Within r²SCAN+rVV10, Al3LaTe6 (I222) is found to have a volume of the unit cell of 1319 Å³ and a number of atoms in the cell of 40. InYCa (P63/mmc) was studied in r²SCAN, where its volume of the unit cell (Z = 2) equals 175.0 Å³ and its volume per atom equals 29.16 Å³. V2CrMnSi (P212121) was studied in r²SCAN, where its volume of the unit cell (Z = 4) equals 264.4 Å³ and its volume per atom equals 13.22 Å³. Within r²SCAN+rVV10, Ca2GdO3 (P-3m1) is found to have a volume of the unit cell of 83.04 Å³ and a number of formula units Z of 1. In2Bi (P6/mmm) was studied in PET-OMat-S (machine-learned potential), where its volume of the unit cell (Z = 1) equals 90.96 Å³. Within PBE, AlBeB (P-62m) is found to have a volume of the unit cell (Z = 3) of 83.25 Å³. Zn3HgCdS5 (Imm2) was studied in LDA, where its volume of the unit cell equals 417.6 Å³ and its number of formula units Z equals 2. Within r²SCAN+rVV10, CsBrCl (I4/mmm) is found to have a volume of the unit cell (12 atoms) of 475.9 Å³ and a volume per atom of 39.66 Å³. InCuCoTi (F-43m) was studied in OFR2, where its volume of the unit cell equals 224.6 Å³ and its number of atoms in the cell equals 16. Within PET-OMAD-S (machine-learned potential), InPS3 (Immm) is found to have a volume of the unit cell (Z = 4) of 456.6 Å³. Within PBE, Fe3In2 (R-3m) is found to have a volume of the unit cell (hexagonal axes) of 486.3 Å³ and a number of atoms in the cell of 30. Zr2Ti3N5 (Immm) was studied in r²SCAN, where its volume of the unit cell equals 212.2 Å³ and its number of formula units Z equals 2. La2Cr2CSi2 (I4/mmm) was studied in r²SCAN+rVV10, where its volume of the unit cell (14 atoms) equals 257.3 Å³. Within r²SCAN, Pt3Zr3Sb4 (I-43d) is found to have a volume of the unit cell of 842.8 Å³, a number of atoms in the cell of 40 and a volume per atom of 21.07 Å³. Within PBEsol, indium bismuthide (InBi) (P-6m2) is found to have a volume of the unit cell (2 atoms) of 57.20 Å³. Ga6La (Pm-3m) was studied in MACE-MPA-0 (machine-learned potential), where its volume of the unit cell (7 atoms) equals 206.8 Å³ and its volume per atom equals 29.54 Å³. PtCaSiN (P4/nmm) was studied in r²SCAN, where its volume of the unit cell (Z = 2) equals 127.5 Å³. MoTa2Si2 (P4/mbm) was studied in r²SCAN, where its volume of the unit cell equals 151.8 Å³ and its number of formula units Z equals 2. PbSnPt10 (Pmmm) was studied in r²SCAN+rVV10, where its volume of the unit cell (12 atoms) equals 192.5 Å³. WNb (Cmme) was studied in MACE-MPA-0 (machine-learned potential), where its volume of the unit cell (Z = 4) equals 136.7 Å³ and its volume per atom equals 17.08 Å³. Within r²SCAN+rVV10, B1 magnesium selenide is found to have a volume of the unit cell of 162.0 Å³, a number of formula units Z of 4 and a volume per atom of 20.25 Å³. Within r²SCAN, Cu2MgSiTe2S2 (Pmn21) is found to have a volume of the unit cell of 364.3 Å³ and a number of atoms in the cell of 16. Within PBEsol, half-Heusler LiCdN (F-43m) is found to have a volume of the unit cell of 149.8 Å³, a number of formula units Z of 4 and a volume per atom of 12.48 Å³. SnAl3Ca4 (Pmm2) was studied in r²SCAN, where its volume of the unit cell equals 232.5 Å³ and its number of formula units Z equals 1. Ga3Ru4V (I4/mmm) was studied in r²SCAN, where its volume of the unit cell equals 214.2 Å³ and its number of atoms in the cell equals 16. LaAu3SiAl (P2/m) was studied in PBE, where its volume of the unit cell equals 120.4 Å³ and its number of formula units Z equals 1. Within PBEsol, ScInB2As4 (I-42m) is found to have a volume of the unit cell of 302.0 Å³ and a number of formula units Z of 2. gold monoselenide (AuSe) (C2/m) was studied in rev-vdW-DF2, where its volume of the unit cell equals 187.0 Å³, its number of formula units Z equals 4 and its volume per atom equals 23.37 Å³. CdHgS2 (P-4m2) was studied in PET-OMat-S (machine-learned potential), where its volume of the unit cell equals 212.4 Å³ and its number of atoms in the cell equals 8. V8Mg2O15 (C2/c) was studied in r²SCAN, where its volume of the unit cell equals 989.0 Å³ and its number of atoms in the cell equals 100. Ta4TiC5 (I4/m) was studied in r²SCAN+rVV10, where its volume of the unit cell (Z = 2) equals 217.4 Å³. Ti16Zn15CdO48 (R3) was studied in r²SCANh, where its volume of the unit cell (hexagonal axes) equals 2460 Å³ and its number of formula units Z equals 3.